Computed values

Lu3Mg2VS8 (R-3m); r²SCAN; atomic volume 22.4 Å³ per atom
tetragonal NaTaO3 (P4/mbm); r²SCAN (remark: has imaginary modes; without LO-TO splitting); highest Γ-point phonon frequency 921 cm^-1
palmierite-type Ba3V2O8(0001) covered by rhombohedral AlF3(10-11); r2SCAN+rVV10; work per unit area to separate the interface into two free surfaces 0.175 J/m2; minimum atom–atom distance between film and substrate 2.89 angstrom; interface dipole Δ 0.0282 eV
Te61Sb39 glass; r2SCAN+rVV10 (remark: a learned potential made the glass); density 5.852 g cm⁻³; modulus of elasticity in tension 21.180 GPa; average CN 2.640; average bond distance 2.892 angstrom; formation energy 0.007 eV/atom
CuSeCl (Cmce, No. 64); r2SCAN+rVV10 shifted to the HSE06 gap; RI (long-wavelength limit) 4.34; electronic part of the relative permittivity (ε_el) 18.8; birefringence Δn at long wavelengths 2.680; double refraction for 589 nm light 2.208; direct absorption onset at α = 1 μm⁻¹ 1.13 eV; theoretical optical absorption onset relative to E_g 0.08 eV
Mg8B5N10I (Imma, No. 74), magnesium vacancy defect (Vac_Mg), site 8i at 0.2 0.25 0.03; HSE; charge-state transition level (−/2−) referenced to the VBM 1.63 eV; charge-state transition level (−/2−) under the CBM 2.30 eV
Mg3Mo2Al18 (Fd-3m, No. 227); r²SCAN; G-modulus 63.9 GPa; modulus of elasticity in tension 158 GPa; Poisson coefficient 0.23; density 3.23 g cm⁻³; modulus of hydrostatic compression 98.2 GPa; universal anisotropy factor A_U 0.05
cubic CaSe(100) covered by TiSi2(001) (Cmcm); r2SCAN+rVV10 (remark: this method failed a lab check: work of separation); work per unit area to separate the interface into two free surfaces 0.59 J/m2
Mn15Co4Ga (P4/mmm, No. 123); r²SCAN; logarithmic volume derivative of the magnetic moment 0.73; modulus of hydrostatic compression 100 GPa
Cs2LiAsO4 (Cmc21), electrons; r2SCAN + SOC; Seebeck coefficient S at T = 900 K and doping concentration 1e+18 cm⁻³ -533 μV K⁻¹; Seebeck coefficient S at T = 900 K and doping concentration 1e+19 cm⁻³ -337 μV K⁻¹; Seebeck coefficient S at T = 900 K and doping concentration 1e+20 cm⁻³ -155 μV K⁻¹
CdBeTe2 (I-42d, No. 122), at 600 K; r2SCAN+rVV10; median mean free path of heat-carrying phonons 67 nm; median group velocity of heat-carrying phonons 1.9 km/s; κ-weighted median phonon relaxation time 35 ps
PtAu (R-3m, No. 166); r²SCAN (remark: metallic, and in good metals electrons carry most of the heat); electronic thermal conductivity from the Wiedemann–Franz law at room temperature 180 W m⁻¹ K⁻¹; Pugh's ductility index (B/G) 4.49; longitudinal sound velocity v_L 3.69 km/s; transverse wave speed c_T 1.53 km/s; average sound velocity 1.73 km/s; θ_D 203 K; minimum lattice thermal conductivity 0.58 W m⁻¹ K⁻¹
MoNi4 (I4/m, No. 87); HSE; single-crystal elastic constant C33 324.2 GPa; single-crystal elastic constant C44 132.3 GPa; ν_VRH 0.331; longitudinal wave speed c_L in a polycrystal 6.151 km/s; polycrystalline transverse sound velocity 3.094 km/s; Debye temperature Θ_D from the average sound velocity 461.1 K
Mg2NbMoO6 (R3, No. 146), at 300 K; r2SCAN+U; lattice thermal conductivity κ_L in the a direction 8.6 W m⁻¹ K⁻¹; phonon thermal conductivity along b 8.6 W m⁻¹ K⁻¹; lattice thermal conductivity κ_l in the c direction 9.5 W m⁻¹ K⁻¹
TiCr2AlC2 (P63/mmc, No. 194), at 20 GPa; LDA; D(E) averaged from about 0.4 eV below to about 0.4 eV above E_F 0.649 states/eV per atom; maximum atom-resolved spin moment 0.000 Bohr magnetons
VOF3 (P21/c, No. 14), fluorine vacancy defect (Va_F), site 4e at 0.41 0.61 0.81; r2SCAN+rVV10 with HSE06 band edges (remark: further charges may be stable); zero-phonon energy for hole capture at a centre of charge 0 3.24 eV; mean phonon energy ħω for hole capture at q = 0 68 meV; free-to-bound emission peak (radiative hole capture, initial q = 0) 2.50 eV
HgCd4SSe4 (R3m); r²SCAN; frequency of the lowest Γ-point optical mode (negative values denote imaginary frequencies) 19.17 cm^-1
Be3ZnSe4 (P-43m), Ag substituting for Zn, 1 in 8; HSE; theoretical largest E_g near the Fermi energy 3.194 eV; theoretical highest occupied to lowest unoccupied eigenvalue gap 0.000 eV; total spin moment m_s of the cell 1 Bohr magnetons; maximum atom-resolved spin moment 0.119 Bohr magnetons
Rb4PdPtAs2 (C2/m, No. 12); r2SCAN+rVV10; total magnetic moment per atom 0.13 μB/atom
scheelite HoCrO4; r2SCAN+U; separation of the two highest valence bands in the VBM spin channel 1.45 eV
C13H10CdCl2N6 (P-1); r2SCAN+rVV10; E_form -0.14 eV/atom
BaFe2AsN2 (P21/m, No. 11); r²SCAN; Drude plasma frequency 1.63 eV; Fermi-surface rms average of v_F 2.34 ×10⁵ m/s; product of resistivity and mean free path 46.5 ×10⁻¹⁶ Ω m²; minimum plasma energy ħω_p 0.64 eV; max. plasma freq. 2.57 eV; ρλ product along the best axis 20.0 ×10⁻¹⁶ Ω m²
Fe3RhO (Pm-3m); r²SCAN; V_zz(Fe) -0.28 ×10²¹ V/m²; η_Q(Fe) 0.00; V_zz(Rh) 0.00 ×10²¹ V/m²; V_zz(O) 0.00 ×10²¹ V/m²
AgNiSbS3 (P212121, No. 19), native sulfur interstitial (S_i); HSE (remark: further charges may be stable); charge-state transition level (0/2−) referenced to the VBM 1.61 eV; charge-state transition level (0/2−) under the CBM 0.11 eV
Pd8In2S (P4/mmm); r²SCAN; atomic volume 15.8 Å³ per atom
Ga2AlTe3 (C2/m); r2SCAN+rVV10; energy above the hull (EAH) 11 meV per atom; cohesion energy 3.31 eV/atom; density 4.94 g cm⁻³; E_form (SOC) -0.415 eV/atom
Sc6Rh5Cu (Immm, No. 71); r²SCAN; density of states at the Fermi energy 0.49 per eV per atom
Mg2ZnO3 (P-3m1, No. 164); r²SCAN; average electron effective mass 0.35 m_0
Sr6YSc(BO3)6 (R-3, No. 148), at 300 K; r²SCAN; median mean free path of heat-carrying phonons 13 nm; median group velocity of heat-carrying phonons 2.9 km/s; κ-weighted median phonon relaxation time 3.9 ps
LiAgI2 (P3m1, No. 156); r2SCAN+rVV10; in-plane (ab) hole effective mass 0.85 m_0; hole eff. mass (c direction) 5.9 m_0
TiTe2 (R3m, No. 160); r2SCAN+rVV10; density 6.00 g cm⁻³; cohesion energy 4.00 eV/atom; electronic DOS g(E_F) 0.351 per eV per atom [lab value: TiTe2 (P-3m1): cohesive energy 3.84 eV per atom (heats of formation); TiTe2 (hexagonal, P-3m1): density 6.34 g/cm³]
MoPd6Pt (Amm2, No. 38); r²SCAN; shortest Mo–Pt bond length 2.71 angstrom; shortest Pd–Pt bond length 2.72 angstrom; nearest-neighbour spacing d(Pd–Pd) 2.73 angstrom